DFT results

Formula & Symmetry & Method & Result \\
\hline
monoclinic LaBrCl$_2$ & Pm, #6 & PBE+D3 & unit cell volume 224.5 Å³; number of atoms in the cell 8 \\
cubic MgLi$_3$ & Pm$\bar{3}$m, #221 & DFT (PBEsol) & unit-cell volume (Z = 1) 79.62 Å³; volume per atom 19.90 Å³ \\
Sr6SiN2S & P4/mmm & PET-MAD-S 1.6 (machine-learned potential) & unit cell volume (Z = 1) 263.0 Å³; volume per atom 26.30 Å³ \\
Ga3SbNAs3 & Pmm2 & DFT (PBEsol) & conventional cell volume 169.6 Å³; number of atoms in the cell 8 \\
orthorhombic Ca$_2$GaBi$_2$ & Cmc2$_1$, #36 & r2SCAN+rVV10 & volume of the unit cell (20 atoms) 594.8 Å³ \\
Cd3ZnS4 & Cm & DFT (PBEsol) & unit-cell volume 370.8 Å³; number of atoms in the cell 16 \\
orthorhombic LaYIrGa & Amm2, #38 & DFT (r2SCAN) & unit cell volume 193.9 Å³; number of atoms in the cell 8; volume per atom 24.24 Å³ \\
rhombohedral Fe$_3$Sb$_2$ & R$\bar{3}$m, #166 & r2SCAN+rVV10 & cell volume (hexagonal axes, 30 atoms) 503.7 Å³; volume per atom 16.79 Å³ \\
tetragonal ZrTaSi & I4/mmm, #139 & DFT (r2SCAN) & unit cell volume 217.7 Å³; number of atoms in the cell 12 \\
tetragonal KYCo$_2$O$_6$ & P4/mmm, #123 & DFT (PBEsol) & unit-cell volume 104.0 Å³; number of atoms in the cell 10 \\
tetragonal As$_2$O$_3$ & P$\bar{4}$2$_1$c, #114 & DFT (r2SCAN) & unit cell volume 334.8 Å³; number of atoms in the cell 20; volume per atom 16.74 Å³ \\
Sn4C9Si3 & P3m1 & DFT (LDA) & unit cell volume (Z = 1) 199.6 Å³ \\
trigonal RbScCdBr$_6$ & P312, #149 & DFT (PBEsol) & cell volume V (Z = 1) 319.6 Å³; volume per atom 35.51 Å³ \\
monoclinic Bi$_4$SiS$_4$ & Cc, #9 & DFT (r2SCAN) & unit cell volume (36 atoms) 1057 Å³ \\
tetragonal ZrNbC$_2$ & P4/mmm, #123 & DFT (LDA) & unit-cell volume 46.11 Å³; number of formula units Z 1 \\
rock-salt NaBr & - & DFT (r2SCAN) & unit cell volume 209.3 Å³; number of atoms in the cell 8; volume per atom 26.16 Å³ \\